orthorhombic WInO4 [#65] (under uniaxial strain of +2% in the [010] direction) was studied in r²SCAN, where its longest W bond length in the first coordination shell equals 2.041 Å and its avg. transverse strain εT equals -0.406 %.